Formula; Symmetry; Functional; Remark; Result
KIn3Sb2Te2; P-4m2; DFT-PBEsol; doubtful: the cell is unstable against strain in DFT; "elastic stiffness coefficient c11 50.89 GPa; elastic stiffness coefficient c12 11.24 GPa; elastic stiffness coefficient c13 21.84 GPa; elastic stiffness coefficient c33 46.87 GPa; elastic stiffness coefficient c44 -12.78 GPa"
Ca2AuP; P21/m; DFT-r2SCAN; -; "electron effective mass for density of states calculations 0.73 m0; effective DOS Nc (T = 300 K) 1.6e+19 per cm³; CB1–CB2 separation 0.35 eV; mh 0.63 m0; density-of-states mass md* for holes 1.2 m0; effective density of states in the valence band at room temperature 3.3e+19 per cm³"
AgLaO2; R-3m; WC; -; cell volume per atom 19.2 Å^3/atom
Rb2ZnSnTe4; C2/c; r2SCAN+rVV10; -; formation enthalpy -0.76 eV/atom